Within r2SCAN meta-GGA, Cs<sub>2</sub>SiF<sub>6</sub> (space group Fm-3m) is found to have a conventional cell volume of 701.4 Å³ and a number of formula units Z of 4.